rSCAN predicts that FeRhPd<sub>2</sub> (Fm-3m) (remark: another spin order may be lower) has a net moment of 4.28 μB/formula unit.

r2SCAN+U+rVV10 predicts that Cu<sub>2</sub>NpCl<sub>6</sub> (P2<sub>1</sub>/c) has a net moment of 3.00 μB/formula unit.